Calculated properties

1. inverse weberite MnFeF₅·2H₂O: r²SCAN+U total magnetic moment 0.00 μB per formula unit
2. Y₄Ir₂CuBr₂ in I4/mmm, no. 139: DFT (PBE) net magnetic moment 0.00 μB/formula unit
3. Co₂Th₃N₅ in Immm, no. 71: r²SCAN+rVV10 magnetic moment per formula unit 0.00 μB
4. ScSbNi₂O₆ in R3, no. 146: vdW-DF2 (remark: not the ground state) magnetic moment 4.0 μB per formula unit
5. TiMoAs₂ in P2₁/m, no. 11: r2SCAN meta-GGA magnetic moment 0.00 μB/formula unit
6. Ba8ZnSn7O16 in Cm: r²SCANh magnetic moment 0.00 μB per formula unit
7. PbGa₂Br₈ in C2/m, no. 12: rev-vdW-DF2 total spin moment per formula unit 0.00 μB
8. FeNi₄ in I4/m, no. 87: PBEsol+SOC total magnetic moment 5.10 μB/formula unit
9. Tl₂LuCl₅ in P2₁/m, no. 11: r²SCAN+rVV10 magnetic moment 0.00 μB/formula unit
10. Gd4C2I5 in Immm: r2SCAN meta-GGA (remark: the magnetic order is undecided) total magnetic moment 0.00 μB/formula unit
11. AuCrS₂ in R3̄m, no. 166: r2SCAN meta-GGA net moment 0.00 μB per formula unit
12. (C2H6O2Se)(CH4O2Se) in P1: r²SCAN+D4 total magnetic moment per formula unit 0.00 μB
13. LiPd₂Cd in P4/mmm, no. 123: r2SCAN meta-GGA net moment 0.00 μB per formula unit
14. TlBaAsO₄ in Pnma, no. 62: HSEsol magnetic moment 0.00 μB per formula unit
15. Fe₆Zn₂C in P4/mmm, no. 123: r2SCAN meta-GGA total magnetic moment 14.78 μB/formula unit
16. Cu4AgSn in F-43m: r2SCAN meta-GGA total spin moment 0.00 μB per formula unit
17. SrPdSe in F4̄3m, no. 216: r2SCAN meta-GGA net magnetic moment per formula unit 0.00 μB
18. LiMgH₃ in R3c, no. 161: r2SCAN meta-GGA net moment 0.00 μB per formula unit
19. Sc₃MgNi₂Ag in P4/nmm, no. 129: r2SCAN meta-GGA magnetic moment 0.00 μB/formula unit
20. Li₁₁Nb₁₂O₃₆ in P1, no. 1: r2SCAN meta-GGA (remark: the magnetic order is undecided) magnetic moment per formula unit 1.00 μB
21. Y2CrNi5 in R3m: DFT (PBE) (remark: another spin order may be lower) magnetic moment per formula unit 3.40 μB
22. NaV₂Br₆ in Fdd2, no. 43: r²SCAN+U total magnetic moment 5.00 μB per formula unit
23. CuNiO₂ in C2/c, no. 15: MS-PBEl (remark: other calculations of this phase find no net moment) total magnetic moment per formula unit 1.0 μB
24. La₁₆Ni₇VO₂₄F₁₆ in P1̄, no. 2: r²SCAN+U (remark: the magnetic order is undecided) magnetic moment 5.00 μB per formula unit
25. BaSr2Pt3 in Cmcm: r²SCAN+rVV10 total magnetic moment 0.00 μB/formula unit
26. ilmenite-type magnesium metagermanate: r2SCAN meta-GGA net magnetic moment 0.00 μB per formula unit
27. MnGaSe2I in P2/m: mBJ total magnetic moment per formula unit 0.00 μB
28. cubic perovskite BaMoO3 in Pm-3m: r2SCAN meta-GGA magnetic moment 0.00 μB/formula unit
29. Mn₆Bi₃Se₂S in C2/m, no. 12: HSEsol (remark: not the ground state) magnetic moment 27.72 μB per formula unit
30. Mg₃Ni₂Al in Fd3̄m, no. 227: r2SCAN meta-GGA magnetic moment per formula unit 0.00 μB
31. ThHg6 in P4/mmm: r2SCAN meta-GGA net moment 0.00 μB per formula unit
32. Pd₈Sn₂Ge in P4/mmm, no. 123: r2SCAN meta-GGA magnetic moment per formula unit 0.00 μB